Calculated properties

At the r2SCAN level, IrGeP in Pmn2<sub>1</sub> shows a volume of the unit cell of 95.49 Å³ and a number of formula units Z of 2.
According to HSE06, CsCdP in P-6m2 has a unit cell volume (3 atoms) of 98.55 Å³.
At the r2SCAN level, TiFe4CoAl2 in R3m shows a conventional cell volume (hexagonal axes, 24 atoms) of 297.6 Å³.
According to MACE-MPA-0 (machine-learned potential), BeCdSeTe in P3m1 has a unit cell volume of 104.8 Å³ and a number of atoms in the cell of 4.
According to PBEsol, Zr<sub>2</sub>HfC<sub>2</sub>N in P-3m1 has a unit cell volume of 73.65 Å³, a number of formula units Z of 1 and a volume per atom of 12.27 Å³.
At the HSE06+D3 level, gamma-In<sub>2</sub>S<sub>3</sub> shows a unit cell volume (Z = 1) of 108.6 Å³.
At the r²SCAN+rVV10 level, SnCdSeTe in P6<sub>3</sub>mc shows a cell volume V (8 atoms) of 264.0 Å³.
At the r2SCAN level, RhPd<sub>5</sub>In<sub>2</sub> in Pbam shows a volume of the unit cell (Z = 2) of 253.4 Å³ and a volume per atom of 15.84 Å³.
According to PET-MAD-S 1.6 (machine-learned potential), ScTaN<sub>2</sub> in P6<sub>3</sub>/mmc has a conventional cell volume of 85.84 Å³ and a number of formula units Z of 2.
According to r2SCAN, InAcTe<sub>2</sub> in Fm-3m has a volume of the conventional unit cell of 532.2 Å³ and a number of formula units Z of 4.
According to MACE-MPA-0 (machine-learned potential), gamma-CuTi-type TiAg has a volume of the unit cell of 70.39 Å³ and a number of atoms in the cell of 4.
According to PET-OMat-S (machine-learned potential), LuCu<sub>4</sub>Al<sub>8</sub> in I4/mmm has a volume of the conventional unit cell (26 atoms) of 393.6 Å³ and a volume per atom of 15.14 Å³.